DFT results

Task: estimate the r2SCAN+rVV10 result for the (0001) surface of alpha-Mg3Bi2 [P-3m1] (ending in half a plane of Mg over Bi, from the bulk band edges).
Answer: surface IP 3.75 eV

Q: What does r²SCAN give for the (010) surface of CsNa2BO3 [Pmmn] (ending in Na over CsBO3, from the bulk band edges)?
A: The surface IP is 2.28 eV.

Q: What does r²SCAN give for a (100) slab of LaYS3 [P2_1/m] (S-terminated, with Y (out of YS), S (out of YS) and LaS beneath, from the bulk band edges)?
A: The surface IP is 5.48 eV.

Q: What does r2SCAN+rVV10 give for the (0001) surface of Bi2MnTe4 [R-3m] (ending in Te over Bi, from the bulk band edges)?
A: The surface IP is 4.94 eV.

Task: estimate the HSE06+D3 result for a two-dimensional crystal of GaCl [C2/m] (3 monolayers).
Answer: surface IP 5.09 eV

Task: estimate the r2SCAN+rVV10 result for a (11-20) slab of Cu3NbTe3Se [R3m] (terminated by a half layer of Cu2Te2, with CuNbTeSe beneath, from the bulk band edges).
Answer: surface IP 4.53 eV

Task: estimate the r²SCAN result for a (010) slab of OsSbS [P2_1/c] (SbS-terminated, with Os beneath, from the bulk band edges).
Answer: surface IP 5.21 eV

Q: What does HSE06 give for a (021) slab of PtGeSe [Pca2_1] (Se-terminated, with Pt, a half layer of Ge, Se, Pt, 2 Ge and Se beneath, from the bulk band edges)?
A: The surface IP is 5.54 eV.

Task: estimate the HSE06 result for a (100) slab of HgZnS2 [P-4m2] (HgS-terminated, with ZnS beneath, from the bulk band edges).
Answer: surface IP 6.46 eV

Task: estimate the r²SCAN result for a (101) slab of SrCu2O3 [Cmmm] (SrCu2O3-terminated, with SrCu2O3 beneath, from the bulk band edges).
Answer: surface IP 4.43 eV

Task: estimate the HSE06 result for a (21-30) slab of h-YInO3 (terminated by In0.5O (out of YInO3), with a half layer of O, YIn0.5O (out of YInO), a half layer of O and YInO3 beneath, from the bulk band edges).
Answer: surface IP 6.51 eV

Task: estimate the HSE06 result for a (111) slab of thortveitite-type Sc2Ge2O7 (O-terminated, with O and Sc beneath, from the bulk band edges).
Answer: surface IP 8.19 eV